Computed values

DFT-r2SCAN predicts that BaSr2Zn6 (space group P6/mmm) has a reflectivity at 450 nm of 60 %, a reflectivity at 550 nm of 66 %, a reflectivity at 633 nm of 69 % and a reflectivity at 650 nm of 70 %.

r2SCAN+rVV10 shifted to the HSE06 gap predicts that monoclinic CeAg2HgCl8 (space group P2/m, monoclinic) has an index of refraction for b-polarized light (589 nm) of 2.37, a refractive index at 589 nm in a direction 41° from the a axis of 2.54 and a principal index of refraction at λ = 589 nm with vibration direction 44° from c of 2.90.

DFT-HSE06 predicts that orthorhombic CuP4Se4I (space group Cmce, orthorhombic) has a theoretical smallest direct gap of 2.51 eV, a theoretical energy gap including spin-orbit interaction of 2.38 eV and a theoretical lowest direct bandgap including spin-orbit interaction of 2.42 eV.

DFT-HSE06 gives an interstitial copper atom in rhombohedral InBr3 (space group R-3, rhombohedral) an ε(+/2+) − Ev of 0.84 eV and an Ec − ε(+/2+) of 2.97 eV.

DFT-r2SCAN gives orthorhombic LaNiPtAl5 (space group Imm2, orthorhombic) a DOS at the Fermi level of 0.29 per eV per atom.

DFT-HSE06 predicts that orthorhombic Sr2ZnZrS5 (space group Cmc2_1, orthorhombic) has an ε∞ of 5.68, a real part of the refractive index of 2.38, an optical birefringence of 0.204, a reflectance R (hν < Eg) of 0.167 and a clamped-ion polarisability of 30.0 Å³ per formula unit.

DFT-r2SCAN predicts that 2H-CuAlO2 has a one-dimensional r.m.s. amplitude of vibration of copper atoms at 298 K of 0.086 angstrom, a one-dimensional r.m.s. amplitude of vibration of aluminum atoms at 298 K of 0.058 angstrom and a one-dimensional r.m.s. amplitude of vibration of oxygen atoms at 298 K of 0.062 angstrom.

DFT-r2SCAN gives tetragonal Cu3SiO4 (space group I-42m, tetragonal) a L* (CIELAB colour) of 30 and a CIELAB a* of 2.